DFT results

## Hf₆FeIn₂ (P6̄2m)
r²SCAN results
largest atomic magnetic moment: 1.37 μ_B
magnetic polarization J: 0.00 T
absolute spin polarisation at the Fermi level: 0.0 %
energy gain of the FM state over the most stable alternative spin configuration: -15 meV per magnetic atom

## RbNbO₃ (I4/m)
r²SCAN results
calculated density: 4.03 g/cm³
energy above the convex hull of competing phases: 93 meV atom⁻¹
energy of cohesion: 5.78 eV atom⁻¹

## Li₅TiN₃ (I4̄m2)
r²SCAN results
magnetization M: 0.0 μB per atom

## LaSI (R-3m)
HSE results
computed band gap: 3.5 eV

## ZrSCl (I4̄m2)
HSE results
computed direct band gap: 0.74 eV

## LiCaF₃ (R3c)
r²SCAN results
formation enthalpy: -3.7 eV atom⁻¹

## Ga₂Cr₃O₈ (P1)
r2SCAN+U results
calculated density: 5.54 g/cm³

## alpha-MgCl₂ (R3̄m), 2D sheet, 1-layer
PET-MAD-S 1.6+D3(BJ) (machine-learned potential) results
cleavage energy Ecl: 0.2 J/m^2